Calculated properties

When WC-type molybdenum mononitride [P6̄m2] is calculated with revTPSS, the unit cell volume is 20.23 Å³ and the number of atoms in the cell is 2. We ran rVV10 on C₁₀H₈ClN₃ [P1̄] and found that its unit cell volume is 443.7 Å³ and its number of atoms in the cell is 44. We ran PET-MAD-S 1.6 (machine-learned potential) on zinc-blende beryllium polonide and found that its unit cell volume (Z = 4) is 200.3 Å³ and its volume per atom is 25.04 Å³. We ran DFT-PBEsol on HfTiGe2 [Amm2] and found that its conventional cell volume is 135.7 Å³, its number of formula units Z is 2 and its volume per atom is 16.96 Å³. When Li2InBiS4 [C2/m] is calculated with DFT-PBEsol, the unit cell volume is 312.6 Å³, the number of atoms in the cell is 16 and the volume per atom is 19.54 Å³. When Ni₄SrO₈ [R3̄m] is calculated with r²SCAN+U, the unit cell volume (hexagonal axes, Z = 3) is 498.4 Å³. When RuTi₃ [P4/mmm] is calculated with DFT (r2SCAN), the unit cell volume (4 atoms) is 63.12 Å³ and the volume per atom is 15.78 Å³. We ran DFT (LDA) on PbSnO3 [P4mm] and found that its unit cell volume is 66.65 Å³ and its number of formula units Z is 1. When SnPb₂C₂ [Imm2] is calculated with rev-vdW-DF2, the conventional cell volume (20 atoms) is 430.5 Å³. We ran DFT (r2SCAN) on CuPt-ordered InGaAs2 [R3m] and found that its unit cell volume (hexagonal axes) is 307.5 Å³ and its number of formula units Z is 3. When CuPt₆Sb [Fm3̄m] is calculated with PET-OMat-S (machine-learned potential), the unit cell volume is 506.1 Å³ and the number of atoms in the cell is 32. When RuPb [Pm-3m] is calculated with sX-LDA, the unit-cell volume is 35.01 Å³, the number of atoms in the cell is 2 and the volume per atom is 17.51 Å³. When Al₃Ni₂Co [P3̄m1] is calculated with DFT-PBEsol, the cell volume (Z = 1) is 69.55 Å³. When hexagonal close-packed vanadium metal is calculated with RPBE, the cell volume V (2 atoms) is 28.33 Å³ and the volume per atom is 14.16 Å³. We ran Stillinger-Weber (force field) on Zn₃S₂Te [I4̄m2] and found that its cell volume (Z = 2) is 273.7 Å³. We ran EAM (force field) on Al₂Mo₃W₃ [R32] and found that its volume of the conventional unit cell (hexagonal axes) is 397.3 Å³, its number of atoms in the cell is 24 and its volume per atom is 16.55 Å³. When Ga₂NiMg₈ [C2/m] is calculated with DFT (r2SCAN), the unit cell volume is 424.8 Å³, the number of formula units Z is 2 and the volume per atom is 19.31 Å³. We ran DFT (r2SCAN) on Ti₂BaAs₂O [P4/mmm] and found that its unit cell volume is 121.1 Å³, its number of formula units Z is 1 and its volume per atom is 20.18 Å³. We ran DFT (r2SCAN) on sodium lanthanum titanate [Fm3̄m] and found that its cell volume V (40 atoms) is 465.4 Å³. We ran DFT-PBEsol on SnNi₂Ag [Fm3̄m] and found that its conventional cell volume is 225.3 Å³ and its number of formula units Z is 4. We ran DFT (r2SCAN) on ZnPd₂Y₇ [P4/mbm] and found that its unit cell volume (20 atoms) is 538.2 Å³. We ran DFT-PBEsol on AuSi [P6₃/mmc] and found that its volume of the unit cell is 70.52 Å³ and its number of formula units Z is 2. We ran HSE06+D3 on LiYbW2O8 [P2/c] and found that its cell volume V (24 atoms) is 279.6 Å³. We ran SevenNet-0 (machine-learned potential) on AsSO [I4/mmm] and found that its volume of the conventional unit cell (Z = 4) is 185.5 Å³.